Calculated properties

r2SCAN+U run on Al2VO4(PO4) (space group P3121, no. 152) finished: calculated density = 2.58 g cm⁻³, decomposition energy ΔEd (compound minus competing phases) = 21 meV/atom
DFT-PBEsol run on CaCN2 (space group R-3m, no. 166) finished: heat of formation = -0.93 eV atom⁻¹ [lab value: formation enthalpy = -0.908 eV/atom (298 K)]